First-principles data

Crystal	Space group	Case	Method	Remark	Result	expt.
Ga-site Si at the interface of TiN(111) with GaN(10-10)	-	at a coverage of 3.03 × 10¹⁴ atoms cm⁻²	HSE06 hybrid DFT	another sort of site lies lower; a lone dopant may differ; an idealized interface; the same calculation in r2SCAN failed its lab check on Si and Ge	E(Ga site, bulk GaN) − E(main interface site) 2.23 eV; energy relative to the main interface site (Ga site, third atomic layer of GaN) 1.18 eV; energy difference ΔE (Ga site in the 2nd GaN atomic plane minus main interfacial site) 0.00 eV; energy on the Ti site in the first atomic layer of TiN relative to the main interface site -0.12 eV	-
SrAgIn6	P4/mmm, #123	-	r2SCAN meta-GGA	-	resistivity–mean free path product along the worst axis 31.6 ×10⁻¹⁶ Ω m²	-
RbCdBiI6	P312	-	r²SCAN+D3(BJ)-ATM	-	direction-averaged optical dielectric constant 4.047; long-wavelength refractive index n_∞ averaged over polarisation directions 2.012; n_e − n_o -0.261	-
AuCl	P4_2/ncm, #138	-	r²SCAN+rVV10	-	enthalpy of formation -0.30 eV per atom	AuCl (orthorhombic): formation enthalpy -35 kJ/mol (298.15 K)